Simulation summary

Task: estimate the r2SCAN+U result for Ca3Mo2O7 (Cc, #9).
Answer: hole mass (along c) 2.2 m_e and hole mass (along b) 3.2 m_e

Task: estimate the r2SCAN+U result for Cs2UBr6Cl (R-3, #148).
Answer: hole mass (in the ab plane) 11 m_e and hole mass (along c) 18 m_e

Q: What does r2SCAN give for Na3Y3MnS8 (R-3m, #166)?
A: The hole mass (in the ab plane) is 0.73 m_e and the hole mass (along c) is 8.5 m_e.

Q: What does r2SCAN give for SrZr(PO4)2 (C2/m)?
A: The hole mass (along b) is 2.0 m_e and the hole mass (at 20° from [10−1]) is 4.8 m_e.

Q: What does r2SCAN+U give for MnInTaO6 (P4_2nm, #102)?
A: The hole mass (in the ab plane) is 1.8 m_e and the hole mass (along c) is 2.2 m_e.

Experiment gives ZnSnAs2 (I-42d) a hole mass of 0.35 m_e.
Task: estimate the r2SCAN+rVV10 result for chalcopyrite ZnSnAs2.
Answer: hole mass (in the ab plane) 0.36 m_e and hole mass (along c) 0.37 m_e

Task: estimate the r2SCAN+U result for Ca2Gd2NiMnO8 (Cm).
Answer: hole mass (along b) 0.51 m_e, hole mass (along c) 0.53 m_e and hole mass (along a) 33 m_e

Task: estimate the r2SCAN+rVV10 result for Zn2MnTe3 (P3m1, #156).
Answer: hole mass (in the ab plane) 0.45 m_e and hole mass (along c) 4.0 m_e

Q: What does r2SCAN give for β-Zn3(BO3)(PO4)?
A: The hole mass (in the ab plane) is 22 m_e and the hole mass (along c) is 5.6 m_e.

Task: estimate the r2SCAN+rVV10 result for C2H6NI2 (P-1).
Answer: hole mass (at 14° from [10−1]) 0.83 m_e, hole mass (at 18° from the normal to the ac plane) 1.5 m_e and hole mass (at 9° from [111]) 6.4 m_e

Task: estimate the r2SCAN+rVV10 result for C10H9N3O2S (P-1).
Answer: hole mass (at 13° from the normal to the ac plane) 2.8 m_e and hole mass (at 8° from a) 5.0 m_e

Q: What does r2SCAN give for AgCu(SeO4)2 (P-1, #2)?
A: The hole mass (at 13° from b) is 2.5 m_e and the hole mass (at 9° from c) is 3.2 m_e.

Q: What does r2SCAN+rVV10 give for RbTl2InCl4 (P2/m, #10)?
A: The hole mass (along b) is 0.43 m_e, the hole mass (along [10−1]) is 0.45 m_e and the hole mass (along [101]) is 0.48 m_e.

Task: estimate the r2SCAN+U result for Mg2ZnMnO4 (I-42m, #121).
Answer: hole mass (in the ab plane) 2.1 m_e and hole mass (along c) 30 m_e

Task: estimate the r2SCAN result for Y2CuAuO4 (P-6m2, #187).
Answer: hole mass (in the ab plane) 2.4 m_e

Task: estimate the r2SCAN+U result for Ce2OCl3 (C2/m, #12).
Answer: hole mass (along b) 9.1 m_e

Q: What does r2SCAN+rVV10 give for C18H16N4O2S (P1)?
A: The hole mass (at 9° from a) is 2.0 m_e and the hole mass (at 7° from [011]) is 6.0 m_e.

Task: estimate the r2SCAN+rVV10 result for Rb4SiS4 (P4_2/nmc, #137).
Answer: hole mass (in the ab plane) 7.1 m_e and hole mass (along c) 11 m_e

Task: estimate the r2SCAN+U result for NiMn2O4 (Fdd2, #43).
Answer: hole mass (along b) 1.6 m_e, hole mass (along a) 3.2 m_e and hole mass (along c) 15 m_e

Task: estimate the r2SCAN+rVV10 result for C5H4N4O (P21/c).
Answer: hole mass (along b) 6.7 m_e, hole mass (normal to the bc plane) 7.5 m_e and hole mass (along c) 9.9 m_e

Q: What does r2SCAN give for RbCuNb3Cl9 (P-1, #2)?
A: The hole mass (at 13° from [111]) is 22 m_e and the hole mass (at 19° from b) is 38 m_e.

Task: estimate the r2SCAN result for CdBO2(OH) (P2_1/c, #14).
Answer: hole mass (at 20° from [101]) 1.4 m_e, hole mass (along b) 1.6 m_e and hole mass (at 24° from a) 17 m_e

Task: estimate the r2SCAN+rVV10 result for Pb2SCl2 (P-3m1, #164).
Answer: hole mass (in the ab plane) 0.63 m_e and hole mass (along c) 1.4 m_e

Q: What does r2SCAN+rVV10 give for C12H15N5O3 (P-1, #2)?
A: The hole mass (at 10° from [111]) is 27 m_e and the hole mass (at 17° from [1−10]) is 43 m_e.